Calculated properties

formula	space group	theory	result
NaY₂RuO₆	P2₁/c	r2SCAN meta-GGA	shortest Ru–O distance 1.94 Å; shortest Na–O distance 2.22 Å; shortest Y–O distance 2.23 Å
InSn3	I4/mmm	r2SCAN meta-GGA	shortest In–Sn distance 3.30 Å; distance between nearest tin atoms 3.30 Å
UTeBr	Pmmn	r²SCAN+rVV10	shortest U–Br distance 2.93 Å; shortest U–Te distance 3.14 Å
Mo₅Cr	Cmmm	r2SCAN meta-GGA	shortest Mo–Cr distance 2.67 Å; distance between nearest molybdenum atoms 2.67 Å